Simulation summary

At the r2SCAN+rVV10 level, the Ga2MoO6(110) surface [P4_2/mnm] shows a valence band maximum below the vacuum level of 7.7 eV.
According to HSE06, the NaBeAs(10-10) surface [P6_3/mmc] (half a plane of Na termination above BeAs, from the bulk band edges) has a valence band maximum below the vacuum level of 3.0 eV.